Computed values

Crystal & Symmetry & measured & Method & Result \\
\hline
ZnGa2S4 & P-42m & - & DFT-r2SCAN & electronic permittivity 5.55; lowest optical vibration at Γ 99 cm⁻¹; highest vibration at Γ, with the longitudinal shift 392 cm⁻¹; mean frequency of the polar vibrations 205 cm⁻¹ \\
ZnWO4 & No. 13 & refractive index = 2.2 & DFT-r2SCAN & electronic permittivity 4.90; ionic permittivity 12.9; refractive index 2.21; birefringence 0.160; reflectance below the gap 0.143; electronic polarisability 8.87 Å³ per formula unit \\
Ca2ZnMoN4 & No. 31 & - & DFT-r2SCAN & electronic permittivity 5.62; ionic permittivity 7.25; refractive index 2.37; birefringence 0.236; reflectance below the gap 0.165; electronic polarisability 17.4 Å³ per formula unit \\
tetragonal Y2Ge2O7 & - & refractive index = 1.84 & DFT-r2SCAN & electronic permittivity 3.49; ionic permittivity 7.33; refractive index 1.87; birefringence 0.014; reflectance below the gap 0.092; electronic polarisability 15.6 Å³ per formula unit \\
InSbS & No. 12 & - & DFT-HSE06 & electronic permittivity 7.99; refractive index 2.83; birefringence 0.515; reflectance below the gap 0.228; electronic polarisability 14.8 Å³ per formula unit \\
TlCuHfS3 & No. 63 & - & DFT-r2SCAN & electronic permittivity 8.72; ionic permittivity 26.8; refractive index 2.95; birefringence 0.381; reflectance below the gap 0.244; electronic polarisability 22.1 Å³ per formula unit \\
Ag2GeO2F2 & No. 12 & - & DFT-HSE06 & electronic permittivity 3.81; refractive index 1.95; birefringence 0.092; reflectance below the gap 0.104; electronic polarisability 9.82 Å³ per formula unit \\
Sr2CoSbO6 & No. 12 & - & DFT-HSE06 & electronic permittivity 4.58; refractive index 2.14; birefringence 0.186; reflectance below the gap 0.132; electronic polarisability 16.1 Å³ per formula unit \\
K2P2S6 & Immm & - & r2SCAN and r2SCAN+rVV10 & electronic permittivity 4.04; ionic permittivity 3.17; refractive index 2.01; birefringence 0.231; reflectance below the gap 0.113; electronic polarisability 30.2 Å³ per formula unit \\
C5H11KO8S & No. 4 & - & DFT-HSE06 & electronic permittivity 2.46; refractive index 1.57; birefringence 0.026; reflectance below the gap 0.049; electronic polarisability 17.3 Å³ per formula unit \\
La2SiO4Te & No. 57 & - & DFT-r2SCAN & electronic permittivity 5.53; ionic permittivity 15.9; refractive index 2.35; birefringence 0.029; reflectance below the gap 0.163; electronic polarisability 19.4 Å³ per formula unit \\
SbB3O6 & C2 & - & DFT-r2SCAN & electronic permittivity 3.25; ionic permittivity 6.33; refractive index 1.80; birefringence 0.196; reflectance below the gap 0.082; electronic polarisability 11.3 Å³ per formula unit \\
Nb2Co2InSb & No. 122 & - & DFT-r2SCAN & electronic permittivity 22.7; ionic permittivity 12.5; refractive index 4.77; birefringence 0.011; reflectance below the gap 0.427; electronic polarisability 21.8 Å³ per formula unit \\
Na2Zn4W4SiO16F6 & No. 12 & - & r2SCANh & electronic permittivity 3.50; lowest optical vibration at Γ -50 cm⁻¹; highest vibration at Γ, with the longitudinal shift 936 cm⁻¹ \\
demicheleite-(I) (BiSI) & Pnma & - & DFT-HSE06 & electronic permittivity 8.35; refractive index 2.89; birefringence 0.638; reflectance below the gap 0.236; electronic polarisability 15.7 Å³ per formula unit \\
Ag2NiMnO4 & P2/m & - & r2SCAN+U and PBEsol+U & electronic permittivity 10.0; ionic permittivity 4.27; refractive index 3.17; birefringence 0.195; reflectance below the gap 0.271; electronic polarisability 16.9 Å³ per formula unit \\